First-principles data

According to r²SCAN, monoclinic Sc8Ni2Ag [C2/m, No. 12] has a distance to the convex hull of 83 meV per atom, an energy of cohesion of 4.21 eV atom⁻¹, a N(E_F) of 0.78 per eV per atom, a band value of the electronic specific heat coefficient of 20.1 mJ/(mol K²) and a density of 4.20 g/cm³.